HSE06 predicts that MgMnP2O7 (P-1) has a sizes of the largest moments within atomic spheres (Mn) of 4.24 μB.

HSE06 predicts that MnPdAsO$_6$ (C2/c, monoclinic) has a sizes of the largest moments within atomic spheres (Mn) of 3.42 μB.

HSE06 predicts that RaYbCuS$_3$ (Cmcm, orthorhombic) has a sizes of the largest moments within atomic spheres (Yb) of 0.96 μB.

HSE06 gives NiFeBr$_6$ (C2/m, monoclinic) a sizes of the largest moments within atomic spheres (Fe) of 4.02 μB, a sizes of the largest moments within atomic spheres (Ni) of 1.42 μB and a sizes of the largest moments within atomic spheres (Br) of 0.20 μB.

HSE06 gives Br8Pb2RbU (P2/m, #10) a sizes of the largest moments within atomic spheres (U) of 2.78 μB.

HSE06 predicts that Mg2TaVO6 (R3) has a sizes of the largest moments within atomic spheres (V) of 1.53 μB.

HSE06 predicts that BiNiCrO$_5$ (P-1, triclinic) has a sizes of the largest moments within atomic spheres (Ni) of 1.71 μB and a sizes of the largest moments within atomic spheres (Cr) of 0.76 μB.

HSE06 predicts that Ag$_7$ScF$_{12}$ (R-3, rhombohedral) has a sizes of the largest moments within atomic spheres (Ag) of 0.28 μB and a sizes of the largest moments within atomic spheres (F) of 0.11 μB.